Simulation summary

compound & space group & theory & result \\
\hline
Mo2Ni6P3 & Pmmn & r2SCAN meta-GGA & unscreened free-electron (Drude) plasma energy 2.03 eV; smallest principal Drude plasma energy ħω_p 1.86 eV; lowest plasmon excitation energy 23.12 eV; absorptance averaged over the solar spectrum in the opaque limit 42 %; visible light transmittance of a 10 nm film 22 %; width of the hyperbolic region 0.00 eV \\
DyRu2P2 & I4/mmm & r2SCAN meta-GGA & unscreened free-electron (Drude) plasma energy 4.38 eV; smallest principal Drude plasma energy ħω_p 3.78 eV; lowest plasmon excitation energy 20.81 eV; absorptance averaged over the solar spectrum in the opaque limit 48 %; visible light transmittance of a 10 nm film 32 %; width of the hyperbolic region 0.00 eV \\
YZr4Ir5 & P4/mmm & r2SCAN meta-GGA & unscreened free-electron (Drude) plasma energy 5.09 eV; smallest principal Drude plasma energy ħω_p 2.35 eV; lowest plasmon excitation energy 11.63 eV; plasmonic figure of merit −ε′/ε″ at 633 nm 0.16; absorptance averaged over the solar spectrum in the opaque limit 40 %; visible light transmittance of a 10 nm film 39 % \\
MnNi2Ir & I-4m2 & r2SCAN meta-GGA & unscreened free-electron (Drude) plasma energy 3.50 eV; smallest principal Drude plasma energy ħω_p 2.71 eV; lowest plasmon excitation energy 23.11 eV; plasmonic figure of merit −ε′/ε″ at 633 nm 0.00; absorptance averaged over the solar spectrum in the opaque limit 32 %; visible light transmittance of a 10 nm film 12 % \\
Hf6NiGa2 & P-62m & r2SCAN meta-GGA & unscreened free-electron (Drude) plasma energy 3.93 eV; smallest principal Drude plasma energy ħω_p 2.04 eV; lowest plasmon excitation energy 16.73 eV; absorptance averaged over the solar spectrum in the opaque limit 45 %; visible light transmittance of a 10 nm film 22 %; width of the hyperbolic region 0.00 eV \\
Ta4GeC2 & Cmcm & r2SCAN meta-GGA & unscreened free-electron (Drude) plasma energy 3.30 eV; smallest principal Drude plasma energy ħω_p 2.93 eV; lowest plasmon excitation energy 22.02 eV; absorptance averaged over the solar spectrum in the opaque limit 41 %; visible light transmittance of a 10 nm film 19 %; width of the hyperbolic region 0.00 eV \\
Zr$_{4}$Pd$_{3}$Pt intermetallic & Pm & r2SCAN meta-GGA & unscreened free-electron (Drude) plasma energy 2.91 eV; smallest principal Drude plasma energy ħω_p 2.63 eV; lowest plasmon excitation energy 14.28 eV; plasmonic figure of merit −ε′/ε″ at 633 nm 0.06; absorptance averaged over the solar spectrum in the opaque limit 44 %; visible light transmittance of a 10 nm film 27 % \\
MgNiZn$_{2}$ intermetallic & I4/mmm & r2SCAN meta-GGA & unscreened free-electron (Drude) plasma energy 6.13 eV; smallest principal Drude plasma energy ħω_p 4.54 eV; lowest plasmon excitation energy 13.75 eV; absorptance averaged over the solar spectrum in the opaque limit 37 %; visible light transmittance of a 10 nm film 15 %; width of the hyperbolic region 0.07 eV \\
HfTaMnFe intermetallic & F$\bar{4}$3m & r2SCAN meta-GGA & unscreened free-electron (Drude) plasma energy 3.02 eV; lowest plasmon excitation energy 20.67 eV; absorptance averaged over the solar spectrum in the opaque limit 46 %; visible light transmittance of a 10 nm film 14 %; absorptive part ε$_{2}$ of the interband dielectric function averaged from 800 to 2500 nm 23 \\
Ti$_{2}$Ag intermetallic & I4/mmm & r2SCAN meta-GGA & unscreened free-electron (Drude) plasma energy 3.95 eV; smallest principal Drude plasma energy ħω_p 3.67 eV; lowest plasmon excitation energy 11.07 eV; plasmonic figure of merit −ε′/ε″ at 633 nm 0.04; absorptance averaged over the solar spectrum in the opaque limit 40 %; visible light transmittance of a 10 nm film 16 % \\
LaRhBi$_{2}$ intermetallic & P4/nmm & r2SCAN+rVV10 & unscreened free-electron (Drude) plasma energy 4.36 eV; smallest principal Drude plasma energy ħω_p 2.89 eV; lowest plasmon excitation energy 13.01 eV; plasmonic figure of merit −ε′/ε″ at 633 nm 0.21; absorptance averaged over the solar spectrum in the opaque limit 40 %; visible light transmittance of a 10 nm film 36 % \\
cobalt germanide CoGe$_{2}$ & Pnnm & r2SCAN meta-GGA & unscreened free-electron (Drude) plasma energy 4.68 eV; smallest principal Drude plasma energy ħω_p 3.60 eV; lowest plasmon excitation energy 18.05 eV; absorptance averaged over the solar spectrum in the opaque limit 48 %; visible light transmittance of a 10 nm film 20 %; width of the hyperbolic region 0.00 eV \\